Within DFT (r2SCAN), Al3AuLa2 (#194) is found to have a mean net atomic charge of La from Bader analysis of 1.06 e, a mean net atomic charge of Au from Bader analysis of -2.23 e and a mean net atomic charge of Al from Bader analysis of 0.04 e.